hybrid DFT (HSE06) predicts that Li6Zn4Si3O13 in P63 has a magnetic moment of 0.00 μB per atom.

DFT (r2SCAN) gives Ca6RuO8 in Fm-3m a magnetic moment of 0.00 μB per atom.

DFT (r2SCAN) gives Li2Si2O5·10H2O in C2 a magnetic moment of 0.00 μB per atom.

rVV10 gives the copper fluoride CuF3 in C2/m ((001) in-plane biaxial strain of -2.4%, no out-of-plane cell relaxation) a magnetic moment of 0.50 μB per atom.